Computed values

## Cs2PaI8 in C2/m, no. 12
r²SCAN+rVV10 results
DOS(EF): 0.20 per eV per atom

## ZnIn2Ga2 in R-3m
r2SCAN results
DOS(EF): 0.40 per eV per atom

## NiPdZnAl in P4mm
r2SCAN results
DOS(EF): 0.41 per eV per atom

## Pd5PtIn6 in Cmmm
r2SCAN results
DOS(EF): 0.29 per eV per atom